Calculated properties

formula & symmetry & case & method & remark & result & measured \\
\hline
tetragonal Ti5FeTe2 & I4/mcm & - & DFT (PBE) & - & maximum local moment m_max 0.43 Bohr magnetons; μ_0M 0.00 T; magnitude of the spin polarization at the Fermi level 0.0 %; min(E_non-FM) − E_FM -3 meV per magnetic atom & - \\
orthorhombic Eu3Ga5 & Cmcm & - & DFT (PBE) & - & E_form -0.57 eV per atom & - \\
B2 CoAl & Pm-3m & - & r2SCAN meta-GGA & - & resistivity ρ at 300 K 3.5 μΩ cm & resistivity 16.6 μΩ cm \\
LaNdAl4 & P6/mmm & - & r2SCAN meta-GGA & - & crystallographic density D_x 4.55 g/cm³; energy relative to competing phases 35 meV per atom; D(E_F) 0.47 per eV per atom & - \\
Mg8SnSi3 & Pm-3m & - & DFT (PBE) & - & VRH shear modulus G 37.91 GPa; aggregate Young's modulus Y (VRH) 91.07 GPa; frequency of the highest optical mode at Γ in the computed cell 323.1 cm⁻¹; ΔE_mix vs. Fm-3m Mg2Si and Fm-3m Mg2Sn 15.96 meV per atom; Poisson's ratio (Hill) 0.201; speed of sound (longitudinal, polycrystalline) 6.446 km/s & - \\
tetragonal Zr2AlAsTe2 & P-4m2 & - & PBE+D3(BJ) & - & density of states N(E) averaged over approximately E_F ± 0.4 eV 0.263 states/eV per atom; VRH shear modulus G 61.62 GPa; aggregate Young's modulus Y (VRH) 152.1 GPa; elastic stiffness coefficient c11 165.0 GPa; elastic stiffness coefficient c12 68.63 GPa; elastic stiffness coefficient c13 72.99 GPa & - \\
trigonal Nb3TeI7 & P3m1 & gap: G0W0, wavelength: 1064, thickness: 500 & r2SCAN+rVV10 with independent particles and G0W0's gap & - & polarization anisotropy of the absorption onset 0.05 eV; ion-clamped dielectric constant within the independent-particle approximation (IPA) 9.00 & - \\
hexagonal Cs3GaTe3 & P63/m & - & r2SCAN meta-GGA & - & E_form -1.05 eV per atom & - \\
orthorhombic KCa4(BO3)3 & Amm2 & - & r2SCAN meta-GGA & - & magnetic moment 0.00 μ_B/atom & - \\
O3-NaTiO2 & R-3m & - & r2SCAN meta-GGA & the magnetic order is undecided & maximum local moment m_max 0.67 Bohr magnetons; μ_0M 0.00 T; magnitude of the spin polarization at the Fermi level 0.0 %; min(E_non-FM) − E_FM -2 meV per magnetic atom & - \\
orthorhombic Lu2Sc2Ni2C5 & Pmm2 & - & r2SCAN meta-GGA & - & E_form -0.53 eV per atom & - \\
tetragonal ZrNbGe2Sb2 & P4mm & - & DFT (PBEsol) & - & smallest principal value of the phonon-limited resistivity tensor at 300 K 19.22 μΩ cm; maximum-to-minimum directional resistivity ratio 4.83; phonon-limited electrical resistivity at 77 K from the Ziman formula 3.52 μΩ cm; relative temperature coefficient of the electron-phonon resistivity, d(ln ρ)/dT, at 300 K 0.37 % per K; Drude scattering time τ at 300 K 20.0 fs; ħω_p (PBEsol) 3.06 eV & - \\